First-principles data

SmAg2Ge2 (I4/mmm) was studied in r2SCAN, where its states at the Fermi level equals 0.20 per eV per atom. Within r2SCAN, La5Rh2Pd2 (Cmce) is found to have a states at the Fermi level of 0.50 per eV per atom. Within r2SCAN, Y2Rh5AgGe2 (P4/mbm) is found to have a states at the Fermi level of 0.42 per eV per atom. Within r2SCAN, YNiZn2 (Cmcm) is found to have a states at the Fermi level of 0.58 per eV per atom. ZrTiTe (Pnma) was studied in r2SCAN, where its states at the Fermi level equals 0.42 per eV per atom. NaPt2Ga2 (P4/mbm) was studied in r2SCAN, where its states at the Fermi level equals 0.25 per eV per atom. BaNbTeO6 (P-31c) was studied in r2SCAN, where its states at the Fermi level equals 0.24 per eV per atom. Cr3NiP2 (Pmc21) was studied in r2SCAN, where its states at the Fermi level equals 0.49 per eV per atom. Within r2SCAN, Ir2AuB2 (I4/mmm) is found to have a states at the Fermi level of 0.25 per eV per atom. Gd3Ni6Ga2 (Im-3m) was studied in r2SCAN, where its states at the Fermi level equals 0.37 per eV per atom. Within r2SCAN, Sc2Au4ZnAl (R-3m) is found to have a states at the Fermi level of 0.45 per eV per atom. Within r²SCAN+rVV10, Ag3Bi3InSe8 (R-3m) is found to have a states at the Fermi level of 0.28 per eV per atom.